Ni₄YbAs₂ [P4₂/mnm]
functional: DFT (r2SCAN)
Re(ε) at 633 nm: -2.4
ε″(633 nm): 15

GaIn₂Te₂Se [I4mm], (100) surface, 8.4 Å film
functional: DFT (r2SCAN)
DOS near E_F (about ±0.2 eV): 0.349 states/eV per atom

VRu₂Si [Fm3̄m]
functional: LAK
lattice parameter along the a axis: 5.959 angstrom

UHgCa₂S₆ [R3]
functional: r2SCAN+rVV10
hull distance: 136 meV/atom
cohesive energy of the solid: 4.43 eV/atom
density ρ: 4.62 g/cm3
SOC-corrected formation energy: -1.485 eV/atom

MnZnPbF₆ [P3̄1c]
functional: r2SCAN+U
electron mass m* in the basal (ab) plane: 0.62 m₀
electron effective mass along [001]: 0.65 m₀

CoCeGe [P4/nmm], (100) surface, 4.1 Å film
functional: DFT (PBEsol)
distance between the top and bottom atomic planes of the slab: 2.136 angstrom

MgBa₂As₂ [Cmc2₁], substitutional Co on the Mg site
functional: hybrid DFT (HSE06)
acceptor ionization energy (0/-): 1.01 eV
(0/-) level's depth below the conduction band minimum: 0.45 eV

ZnScCrS4 [Imma]
functional: DFT (r2SCAN)
average spin moment m_s per Cr site including the moments it induces: 3 Bohr magnetons

Ca₃SrO₄ [Pm3̄m], substitutional Cl on the O site, site 1b at 0.5 0.5 0.5
functional: r2SCAN with HSE06 band edges
(+/0) level relative to the valence band maximum: 5.00 eV
donor ionization energy (+/0): 0.03 eV

Ga₅NiCoLa [Imm2]
functional: DFT (PBEsol)
K_0: 101 GPa

Ce₃NaK₄O₈ [R3̄m]
functional: r2SCAN+U
magnetisation μ_0M: 0.043 T
DOS spin polarization at E_F: 100 %

Ir₄Rh₄Co [I4/mmm]
functional: DFT (r2SCAN)
plasma frequency ω_p: 4.25 eV
RMS Fermi velocity: 2.96 ×10⁵ m/s
electrical resistivity times electron MFP: 8.80 ×10⁻¹⁶ Ω m²
minimum plasma frequency: 4.03 eV
largest intraband plasma frequency: 4.65 eV
resistivity scaling figure of merit ρλ for the best axis: 7.24 ×10⁻¹⁶ Ω m²

Y3NTe3 [P21/c], electrons
functional: HSE06 + spin-orbit coupling
S (300 K, doping 1e+18 cm⁻³): -548 μV/K
S (300 K, doping 1e+19 cm⁻³): -352 μV/K
S (300 K, doping 1e+20 cm⁻³): -171 μV/K
S (300 K, doping 1e+21 cm⁻³): -52 μV/K

TeSe₃O₁₂ [P2], +1.5% shear strain between [001] and [010]
functional: DFT (r2SCAN)
lowest optical-branch frequency at the BZ center (negative for an imaginary mode): 77.33 cm^-1
mean electronic dielectric constant ε_∞: 4.461
directionally averaged long-wavelength refractive index: 2.112

SrBi₆O₂₀P₄ [P1̄], Sr-on-Bi antisite defect, site 2i at 0.44 0.79 0.08
functional: r2SCAN with HSE06 band edges
remark: further charges may be stable
300 K emission peak width (FWHM) for capture of a CBM electron by the 0 charge state: 0.67 eV

IrLa₂SrBa [P4/mmm]
functional: DFT (r2SCAN)
unsigned quadrupole coupling constant (QCC) of Sr: 103 MHz
highest-frequency Sr NQR line: 17.2 MHz